DFT (r2SCAN) gives Er4FNa5O16Si4 (I-4) a cell volume V of 703.2 Å³ and a number of formula units Z of 2.
DFT (r2SCAN) predicts that Cr7Mo4NbTa2V2 (I-42m) has a volume of the conventional unit cell of 445.4 Å³, a number of formula units Z of 2 and a volume per atom of 13.92 Å³.
PBEsol+D3(BJ) gives CsGaH4 (F-43m) a conventional cell volume (Z = 4) of 426.3 Å³.
MACE-MPA-0 (machine-learned potential) predicts that Au2O4PbSn (P-3m1) has a unit-cell volume of 137.2 Å³ and a number of atoms in the cell of 8.
r2SCAN+U gives F6FeLiNa2 (Fm-3m) a unit cell volume of 462.8 Å³ and a number of formula units Z of 4.
DFT-PBEsol gives C3P2Ti5 (R-3m) a cell volume (hexagonal axes, 30 atoms) of 352.5 Å³.
DFT-PBE gives zero-dimensional perovskite tetracesium lead hexabromide (R-3c) a unit cell volume (hexagonal axes) of 3009 Å³ and a number of formula units Z of 6.
MACE-MPA-0 (machine-learned potential) gives Co2PdPtSi2 (P-4m2) a unit cell volume of 83.31 Å³ and a number of atoms in the cell of 6.
DFT (r2SCAN) gives Sr2PdRhN2 (Pmmm) a cell volume of 111.4 Å³ and a number of atoms in the cell of 6.
DFT-PBE predicts that Mo2Fe (Fmmm) has a volume of the conventional unit cell of 173.6 Å³, a number of atoms in the cell of 12 and a volume per atom of 14.46 Å³.
TM gives KNbO3 (R-3) a unit cell volume (hexagonal axes, Z = 6) of 452.7 Å³.
DFT (r2SCAN) predicts that Cu5NbO4 (P-1) has a unit cell volume of 1031 Å³, a number of atoms in the cell of 80 and a volume per atom of 12.89 Å³.